* Au1 F6 Rb2 Rh1 (space group Fm-3m, #225): r2SCAN meta-GGA unit-cell volume 668.8 Å³, number of formula units Z 4
* Al2 N1 Sc6 (space group Fm-3m, #225): r2SCAN meta-GGA unit-cell volume (Z = 4) 697.0 Å³